{"formula": "monoclinic La6Sb2Se3S", "sg": "C2/m, #12", "xc": "r2SCAN+rVV10", "small-sphere absorption in water over the 400–700 nm range [μm²/μm³]": 14, "small-sphere absorption in water over the 700–1350 nm range [μm²/μm³]": 21}
{"formula": "tetragonal AgIn12Bi3", "sg": "P4/mmm, #123", "xc": "r2SCAN meta-GGA", "small-sphere absorption in water over the 400–700 nm range [μm²/μm³]": 7.3, "small-sphere absorption in water over the 700–1350 nm range [μm²/μm³]": 1.7}